monoclinic mercury peroxide (C2/m)
functional: r2SCAN+rVV10 shifted to the HSE06 gap
refractive index at 589 nm (at 29° from c): 2.08
refractive index at 589 nm (along b): 2.16
refractive index at 589 nm (at 54° from a): 2.66

orthorhombic ordered Ba$_{0.5}$Sr$_{1.5}$Si (Pmc2$_1$)
functional: r2SCAN shifted to the HSE06 gap
refractive index at 589 nm (along a): 4.12
refractive index at 589 nm (along b): 4.31
refractive index at 589 nm (along c): 3.86